Compound & System & Method & Maximum first-shell bond length around carbon [Å] & (V − V$_{0}$)/V$_{0}$ [%] \\
\hline
post-aragonite calcium carbonate & external pressure of 6 GPa & r²SCAN & 1.297 & -6.693 \\